Q: What does r2SCAN+rVV10 give for Ba1 Bi2 Sn4 in C2/m?
A: The electrons per atom (filled shells, Bi 6s) is 1.9, the band centre from the Fermi level (filled shells, Bi 6s) is -10.80 eV, the electrons per atom (filled shells, Bi 6p) is 3.4 and the band centre from the Fermi level (filled shells, Bi 6p) is -2.53 eV.

Task: estimate the r2SCAN meta-GGA result for Cl1 H1 K1 O1 Rb1 in P21/m.
Answer: field gradient Vzz (Rb) 2.83 ×10²¹ V/m², field gradient's asymmetry (Rb) 0.23, quadrupole coupling size (Rb) 9.15 MHz, highest NQR line (Rb) 4.61 MHz, field gradient Vzz (K) 1.93 ×10²¹ V/m² and field gradient's asymmetry (K) 0.80

Task: estimate the r2SCAN meta-GGA result for Cu1 Ge1 Pt2 in Cmcm.
Answer: calculated band gap 0.00 eV

Q: What does r2SCAN meta-GGA give for Ge1 N1 Sc3 in Cmcm?
A: The electrons outside the atoms per formula unit is 0.20.